DFT results

OSc2Se2 (C2/m), evaluated at temperature T = 600 K by r²SCAN => median speed of the phonons responsible for heat conduction along the easiest heat-flow direction 2.3 km s⁻¹, τ_median of heat carriers along the axis of largest κ 3.2 ps
NbPd6Zn (P4/mmm) by r²SCAN => bulk modulus 187 GPa
BiMn2PtO8 (Cmmm) by r2SCAN+U => ρλ along the worst axis 104 ×10⁻¹⁶ Ω m², current spin polarisation P 100 %
ordered Hg0.25Zn0.75Te (Pmn21) by r2SCAN+rVV10 => Te 5p PDOS per atom integrated over occupied states 5.0, mean energy of the filled tellurium 5p states measured from the valence band edge -2.53 eV
C5Zr6 (C2/m) by r²SCAN => optical absorption per unit volume of a small spherical particle in water between 400 and 700 nm 14 μm²/μm³, optical absorption per unit volume of a small spherical particle in water between 700 and 1350 nm 7.1 μm²/μm³
Hf2Rh3Zr3 (Immm) by r²SCAN => interband ε2 at 0.5 eV 84, interband ε2 at 0.75 eV 54, interband ε2 at 1 eV 44, interband ε2 at 1.25 eV 39, interband ε2 at 1.5 eV 32, interband ε2 at 2 eV 19
CP2V4 (P-62m) by r²SCAN => net magnetic moment μ 0.0 Bohr magnetons per atom
Ca2Au3Ga4Ge (P-4m2) by r²SCAN => ρ_calc 8.43 g/cm3